DFT results

monoclinic V₂WO₈ in Cm, monoclinic by HSE06+BSE → binding energy of the lowest direct exciton 0.635 eV